DFT results

chlorine trifluoride (space group Cmc2₁, #36) was studied in PBEsol+D3 (remark: without LO-TO splitting), where its highest optical phonon frequency at Γ equals 690 cm^-1.

Y₄GaInN₆ (space group Cm, #8) was studied in DFT (PBEsol) (remark: without LO-TO splitting), where its highest optical phonon frequency at Γ equals 635 cm^-1.

HfAg5 (space group P4/mmm) was studied in HSEsol (remark: without LO-TO splitting), where its highest optical phonon frequency at Γ equals 168 cm^-1.

Within HSE12s, Cu₂MgBaP₂ (space group P3̄m1, #164) (remark: without LO-TO splitting) is found to have a highest optical phonon frequency at Γ of 267 cm^-1.

Within HSE06 hybrid DFT, Zn₃PbSSe₃ (space group Cm, #8) (remark: without LO-TO splitting) is found to have a highest optical phonon frequency at Γ of 323 cm^-1.

Within MACE-MPA-0 (machine-learned potential), Pt₅MgAs (space group P4/mmm, #123) (remark: without LO-TO splitting) is found to have a highest optical phonon frequency at Γ of 251 cm^-1.

VCu₃S₃Se (space group R3m, #160) was studied in r2SCAN meta-GGA (remark: without LO-TO splitting), where its highest optical phonon frequency at Γ equals 446 cm^-1.

PbTl₂GeBr₆ (space group R3, #146) was studied in r2SCAN meta-GGA (remark: without LO-TO splitting), where its highest optical phonon frequency at Γ equals 175 cm^-1.

VK₃Te₄ (space group I4̄3m, #217) was studied in DFT-LDA (remark: without LO-TO splitting), where its highest optical phonon frequency at Γ equals 301 cm^-1.

Zn₂C (space group P3̄m1, #164) was studied in PET-MAD-S 1.6 (machine-learned potential) (remark: without LO-TO splitting), where its highest optical phonon frequency at Γ equals 459 cm^-1.

cryolite-type potassium hexafluoroyttrate (space group P2₁/c, #14) was studied in HSEsol (remark: without LO-TO splitting), where its highest optical phonon frequency at Γ equals 472 cm^-1.

CdSr₂As₂ (space group Cmc2₁, #36) was studied in r²SCAN+rVV10 (remark: without LO-TO splitting), where its highest optical phonon frequency at Γ equals 183 cm^-1.

Within r2SCAN meta-GGA, Ga₅N₂Sb₃ (space group R3m, #160) (remark: without LO-TO splitting) is found to have a highest optical phonon frequency at Γ of 622 cm^-1.

Within rVV10, PbSnSeTe (space group Pmn2₁, #31) (remark: without LO-TO splitting) is found to have a highest optical phonon frequency at Γ of 159 cm^-1.

Within DFT (PBEsol), W₃Nb₂V (space group P4/mmm, #123) (remark: without LO-TO splitting) is found to have a highest optical phonon frequency at Γ of 305 cm^-1.

GaHo₃O₆ (space group Cmc2₁, #36) was studied in r²SCANh (remark: without LO-TO splitting), where its highest optical phonon frequency at Γ equals 693 cm^-1.